crystal	symmetry	case	functional	remark	result
trigonal Sc10Ge6C	P-31m, No. 162	-	r2SCAN	-	imaginary part of the interband dielectric function at 0.5 eV 25; imaginary part of the interband dielectric function at 0.75 eV 23; imaginary part of the interband dielectric function at 1 eV 23; imaginary part of the interband dielectric function at 1.25 eV 24; imaginary part of the interband dielectric function at 1.5 eV 22; imaginary part of the interband dielectric function at 2 eV 16
cubic Al4Ni13Y6	Im-3m, No. 229	-	r2SCAN	-	electric field gradient V_zz at Y 3.37 ×10²¹ V/m²; Y-site field-gradient asymmetry parameter 0.00; electric field gradient V_zz at Al 3.44 ×10²¹ V/m²; Al-site field-gradient asymmetry parameter 0.00; abs(C_Q) for Al 12.2 MHz; maximum aluminum nuclear quadrupole resonance (NQR) frequency 3.66 MHz
tetragonal NiMg4	I4/m, No. 87	-	r2SCAN	-	electric field gradient V_zz at Mg 0.95 ×10²¹ V/m²; Mg-site field-gradient asymmetry parameter 0.11; abs(C_Q) for Mg 4.57 MHz; maximum magnesium nuclear quadrupole resonance (NQR) frequency 1.37 MHz; electric field gradient V_zz at Ni -1.59 ×10²¹ V/m²; Ni-site field-gradient asymmetry parameter 0.00
cubic AlGa7P8	F-43m, No. 216	v_Ga, 4a (0, 0, 0)	r2SCAN with HSE06 band edges	further charges may be stable	no. of unpaired electrons for defect charge -1 2; no. of unpaired electrons for defect charge -2 1; no. of unpaired electrons for defect charge -3 0.00
In2GaBNP3	P1	+2% biaxial strain in the (010) plane, other dimensions held	r2SCAN	-	calculated band gap E_g 0.38 eV
Ce5Ga2Ge	I4/mcm	-	r2SCAN	-	energy of cohesion 4.25 eV/atom
monoclinic Zr5HfN5	C2/m, No. 12	-	r2SCAN	-	modulus of rigidity 123 GPa; modulus of elasticity 315 GPa; Poisson's ratio ν 0.28; volumetric mass density 8.13 g cm⁻³; hydrostatic bulk modulus 233 GPa; universal elastic anisotropy index 0.05
triclinic Al3Na4Si9O24Cl	P1, No. 1	-	r2SCAN	-	occupation n_3p per Cl atom 5.8; DOS-weighted average of E − E_VBM over occupied Cl 3p states -0.30 eV
hexagonal Al3NiSc3Ge2	P-62m, No. 189	-	r2SCAN	-	abs(C_Q) for Ni 2.42 MHz; maximum nickel nuclear quadrupole resonance (NQR) frequency 1.21 MHz; electric field gradient V_zz at Al -1.59 ×10²¹ V/m²; Al-site field-gradient asymmetry parameter 0.08; abs(C_Q) for Al 5.63 MHz; maximum aluminum nuclear quadrupole resonance (NQR) frequency 1.69 MHz
cubic Ir2Mg3Si	Fd-3m, No. 227	-	r2SCAN	-	D(E_F) with spin-orbit interaction 0.24 per eV per atom; E_coh with spin-orbit coupling 4.33 eV/atom
rhombohedral FeCo2Se3	R-3c, No. 167	-	r2SCAN+rVV10	-	volumetric mass density 6.87 g cm⁻³; energy above the convex hull of competing phases 90 meV/atom; energy of cohesion 4.07 eV/atom; D(E_F) 0.39 per eV per atom
NaOH·H2O	Pbca	electrons	r2SCAN + spin-orbit coupling	-	highest power factor normalised by the relaxation time at 300 K 2.9 ×10¹⁰ W/(m K² s); highest power factor normalised by the relaxation time at 600 K 8.4 ×10¹⁰ W/(m K² s); highest power factor normalised by the relaxation time at 900 K 15 ×10¹⁰ W/(m K² s)
rhombohedral CuGePS	R3m, No. 160	-	r2SCAN	-	elastic stiffness C11 150 GPa; elastic stiffness C12 55.9 GPa; elastic stiffness C13 46.3 GPa; elastic stiffness C33 182 GPa; elastic stiffness C44 43.8 GPa; elastic stiffness C14 -14.0 GPa
Sr8Rh2P	C2/m	-	r2SCAN	-	volume 39.8 Å3/atom
triclinic Ag2RbIBr6	P1, No. 1	-	r2SCAN+rVV10	-	abs(C_Q) for I 2416 MHz; maximum iodine nuclear quadrupole resonance (NQR) frequency 723 MHz
monoclinic C16H18O3	P21, No. 4	-	r2SCAN+rVV10	-	conduction-band effective mass 2.20 mₑ